Simulation summary

Within HSE06 with spin–orbit coupling, BaCu$_{2}$P$_{4}$ (space group Fddd, #70) is found to have a 300 K intrinsic carrier concentration of 7.9e+19 per cm³, a 600 K intrinsic carrier concentration of 1e+20 per cm³ and a 900 K intrinsic carrier concentration of 1.4e+20 per cm³.

Bi$_{2}$CrSc$_{6}$ (space group P$\bar{6}$2m, #189) was studied in r²SCAN, where its EFG V$_{zz}$ (Cr) equals 3.41 ×10²¹ V/m², its Cr quadrupolar asymmetry parameter η$_{Q}$ equals 0.00, its magnitude of e²qQ/h at the Cr site equals 12.4 MHz, its highest nuclear quadrupole resonance frequency of chromium equals 6.18 MHz, its EFG V$_{zz}$ (Bi) equals 3.88 ×10²¹ V/m² and its Bi quadrupolar asymmetry parameter η$_{Q}$ equals 0.00.

Within r²SCAN+rVV10 with HSE06 band edges, a C dopant on a Bi site (C$_{\mathrm{Bi}}$) in BaBiFMg (space group P4/nmm, #129) is found to have an unpaired electron count at charge 0 of 1 and an unpaired electron count at charge -1 of 0.00.

Within PBEsol+DMFT, Mn2IrCo2PdGa2 (space group P-4m2) (at 4 GPa) is found to have a largest persistent d-electron local moment in the paramagnet of 3.632 μ_B and a largest instantaneous d-shell moment m$_{inst}$ of 3.780 μ_B.

ZrNi9Zn2 (space group P4/mmm) was studied in r²SCAN, where its μ_Zr equals -0.07 μ_B.

Within r²SCAN+rVV10 with HSE06 band edges, a native Sb interstitial (Sb$_{\mathrm{i}}$) in Ca$_{2}$S$_{5}$Sb$_{2}$ (space group P2$_{1}$/c, #14) (remark: further charges may be stable) is found to have an unpaired electron count at charge +3 of 0.00, an unpaired electron count at charge +2 of 1, an unpaired electron count at charge +1 of 0.00, an unpaired electron count at charge 0 of 1 and an unpaired electron count at charge -1 of 0.00.

Cu$_{2}$InZr$_{3}$ (space group P4/mmm, #123) was studied in PET-MAD-S 1.6 (machine-learned potential), where its elastic constant C$_{44}$ equals 48.90 GPa, its frequency of the highest optical mode at Γ in the computed cell equals 188.8 cm^-1, its ν$_{VRH}$ equals 0.382, its longitudinal wave velocity of the polycrystalline aggregate equals 4.166 km/s, its S-wave velocity of the polycrystalline material equals 1.819 km/s and its elastic Debye temperature θ$_{D}$ equals 230.5 K.

Ga$_{2}$La$_{2}$Pd (space group C2/m, #12) was studied in r²SCAN, where its average volume per atom equals 25.1 Å3/atom.

Sr2Mg5Ag5 (space group Pmmm) was studied in r²SCAN+rVV10, where its formation energy equals -0.18 eV/atom.

W6PCl17 (space group C2) was studied in r²SCAN+U+rVV10, where its C$_{46}$ equals 1.9 GPa.

Within HSE, AgCl$_{5}$FTe (space group I4mm, #107) (remark: doubtful: it includes the strain energy of another functional's geometry) is found to have a formation energy of -0.65 eV/atom.

amorphous Sc0.7Nb0.3O1.8 on GaN was studied in r²SCAN with hybrid band edges (remark: a learned potential made the glass), where its valence band offset (barrier for holes from GaN into Sc$_{0.7}$Nb$_{0.3}$O$_{1.8}$) equals 1.077 eV.

Within HISS, KGaSe2 (space group I4/mcm) is found to have a theoretical energy gap of 3.47 eV.

Ru$_{4}$ScZr$_{3}$ (space group R$\bar{3}$m, #166) was studied in r²SCAN, where its phonon-limited resistivity at 300 K along the most conductive direction (r2SCAN, with any spin-orbit correction) equals 4.18 μΩ cm.

CaAg5Sn2 (space group Immm) was studied in r²SCAN, where its interband contribution to ε$_{2}$ at 3 eV equals 9.4 and its interband contribution to ε$_{2}$ at 5 eV equals 4.9.

Within r²SCAN, a substitutionally disordered alloy of In$_{0.875}$Mo$_{0.125}$N (space group P6$_{3}$mc, #186) is found to have a ⟨d$_{NN}$(In–N)⟩ of 2.18 Å and a ⟨d$_{NN}$(Mo–N)⟩ of 2.02 Å.